When NiMn2Fe3P6O24 (P1) is calculated with r²SCAN+U, the 3d-projected electron count per Ni site in the occupied bands is 8.0, the Ni 3d-band center vs. VBM (occupied states) is -3.08 eV, the 3d-projected electron count per Mn site in the occupied bands is 4.9, the Mn 3d-band center vs. VBM (occupied states) is -3.83 eV, the 3d-projected electron count per Fe site in the occupied bands is 5.6 and the Fe 3d-band center vs. VBM (occupied states) is -5.78 eV.

When Rh6YGe4 (P-6m2) is calculated with DFT-r2SCAN, the 4d-projected electron count per Y site in the occupied bands is 2.0, the Y 4d-band center vs. EF (occupied states) is -2.90 eV, the 4d-projected electron count per Rh site in the occupied bands is 8.4, the Rh 4d-band center vs. EF (occupied states) is -2.69 eV, the 4s-projected electron count per Ge site in the occupied bands is 1.3 and the Ge 4s-band center vs. EF (occupied states) is -9.51 eV.

We ran DFT-r2SCAN on Zn2Se3O8 (C2/c) and found that its 3d-projected electron count per Zn site in the occupied bands is 9.9, its Zn 3d-band center vs. VBM (occupied states) is -4.02 eV, its 4p-projected electron count per Se site in the occupied bands is 2.1, its Se 4p-band center vs. VBM (occupied states) is -4.64 eV, its 2p-projected electron count per O site in the occupied bands is 5.0 and its O 2p-band center vs. VBM (occupied states) is -2.70 eV.

When C10H14N2O4 (P-1) is calculated with r²SCAN+rVV10, the 2p-projected electron count per C site in the occupied bands is 2.6, the C 2p-band center vs. VBM (occupied states) is -5.75 eV, the 1s-projected electron count per H site in the occupied bands is 0.6, the H 1s-band center vs. VBM (occupied states) is -6.15 eV, the 2p-projected electron count per O site in the occupied bands is 4.7 and the O 2p-band center vs. VBM (occupied states) is -3.79 eV.